Calculated properties

| compound | symmetry | system | method | remark | result | measured |
|---|---|---|---|---|---|---|
| tetragonal CdAs$_{2}$ | I4$_{1}$22, #98 | under uniaxial strain of -0.75% in the [110] direction | HSE06 | - | lattice constant a 8.031 Å; lattice constant c 4.719 Å; density 5.723 g/cm³; mean distance to the nearest neighbour 2.530 Å; shortest distance from As to its first shell of neighbours 2.433 Å; longest distance from As to its first shell of neighbours 2.726 Å | unstrained CdAs2 (tetragonal, I4122): a = 7.95, c = 4.68 Å, density 5.88 g/cm³ |
| monoclinic K$_{3}$VCl$_{7}$ | Cm, #8 | - | HSE06 | - | computed band gap 2.16 eV | - |
| tetragonal SrAu$_{2}$Ga$_{2}$ | P4/nmm, #129 | - | r²SCAN | - | phonon-limited resistivity at 300 K 29.0 μΩ cm | - |
| Pt2AuB | R-3m | - | r²SCAN | - | shear modulus 54.5 GPa; Young's modulus 150 GPa; Poisson ratio 0.37; density 17.1 g/cm³; hydrostatic bulk modulus 191 GPa; universal anisotropy index 2.2 | - |
| lacroixite (NaAl(PO$_{4}$)F) | - | - | r²SCAN | - | net moment 0.00 μB/atom | - |
| tetragonal LaPtAuSi$_{2}$ | P4/nmm, #129 | (1 0 0)-oriented surface, d$_{slab}$ = 12.9 Å | PBEsol | - | density of states within about 0.2 eV of the Fermi level 0.488 states/eV per atom | - |
| tetragonal Cu$_{4}$PtAl$_{5}$ | P4/mmm, #123 | - | r²SCAN | - | energy of formation -0.36 eV/atom | - |
| tetragonal TiCo$_{2}$Pt | P4/mmm, #123 | (001) plane strained biaxially by -1.5% | SevenNet-l3i5 (machine-learned potential) | without LO-TO splitting | top optical phonon 238 cm-1 | - |
| MnGa3 | P42/mnm | - | r²SCAN | - | volume 16.6 Å³/atom | - |
| cubic Mg$_{3}$ZnTe$_{4}$ | P$\bar{4}$3m, #215 | (1 1 0)-oriented surface, terminated by MgZnTe$_{2}$ over Mg$_{2}$Te$_{2}$, from the bulk band edges | HSE06 | - | surface electron affinity 3.45 eV | - |
| tetragonal Sc$_{2}$HfGaC | P4/mmm, #123 | - | r²SCAN | - | field gradient Vzz (Sc) -11.0 ×10²¹ V/m²; field gradient's asymmetry (Sc) 0.14; quadrupole coupling size (Sc) 58.7 MHz; highest NQR line (Sc) 12.6 MHz; field gradient Vzz (Hf) -69.1 ×10²¹ V/m²; field gradient's asymmetry (Hf) 0.00 | - |
| Mg2In3VS8 | R-3m | - | r²SCAN | - | mean Bader basin volume (Mg) 6.7 Å³; mean Bader basin volume (In) 14.8 Å³; mean Bader basin volume (V) 10.2 Å³; mean Bader basin volume (S) 29.5 Å³ | - |
| orthorhombic ZnSi$_{2}$O$_{5}$ | Cmcm, #63 | - | PBEsol | without LO-TO splitting | top optical phonon 902 cm-1 | - |
| triclinic Rb$_{2}$Na$_{2}$ZrS$_{3}$Se | P1, #1 | using the Cs$_{2}$Na$_{2}$ZrS$_{3}$Se cell parameters | SCAN | - | computed band gap 3.20 eV | - |
| monoclinic MgCoAs$_{2}$O$_{7}$ | P2$_{1}$/c, #14 | - | HSE06 | - | computed band gap 4.01 eV | - |
| Sn5TeS4 | C2/m | - | r2SCAN+rVV10 | - | nearest neighbours (Sn–S) 2.70 Å; nearest neighbours (Sn–Te) 3.07 Å | - |
| triclinic C$_{17}$H$_{12}$Br$_{2}$N$_{4}$O$_{2}$S | P$\bar{1}$, #2 | - | r2SCAN+rVV10 | - | energy of formation -0.05 eV/atom | - |
| AlAs | - | oxygen at the arsenic position, growth conditions most conducive to defect formation | r2SCAN with HSE06 band edges | - | formation energy with Fermi level in mid gap 3.06 eV | - |
| La5Co2Ag | I4/mcm | - | r²SCAN | - | volume 27.5 Å³/atom | - |
| Ba2Au3Zn4Ge | P-4m2 | - | r²SCAN | - | shear modulus 15.8 GPa; Young's modulus 43.9 GPa; Poisson ratio 0.39; density 8.87 g/cm³; hydrostatic bulk modulus 64.2 GPa; universal anisotropy index 0.76 | - |
| tetragonal Ca$_{2}$MgIn | P4/mmm, #123 | - | r²SCAN | - | bulk modulus 33 GPa | - |
| ZrPdAl2 | P4/mmm | - | r²SCAN | - | mean Bader basin volume (Zr) 17.4 Å³; mean Bader basin volume (Pd) 23.3 Å³; mean Bader basin volume (Al) 12.8 Å³ | - |
| cubic CoNi$_{7}$ | Im$\bar{3}$m, #229 | - | r²SCAN | - | volume 10.6 Å³/atom | - |
| monoclinic Na$_{2}$NiHfO$_{4}$ | P2/m, #10 | - | r2SCAN+U shifted to the HSE06 gap | - | refractive index at long wavelengths 1.87; electronic permittivity 3.51; refractive index at 589 nm 1.90; birefringence at long wavelengths 0.104; birefringence at 589 nm 0.114; Abbe number 40 | - |